Calculated properties

Within r2SCAN+rVV10, P2 S4 Se2 Ti1 [Fdd2] is found to have a volume of the unit cell of 1877 Å³ and a number of atoms in the cell of 72. ordered Rb0.5K0.5Br [R-3m] was studied in r2SCAN+rVV10, where its unit-cell volume (hexagonal axes, 12 atoms) equals 449.8 Å³ and its volume per atom equals 37.48 Å³.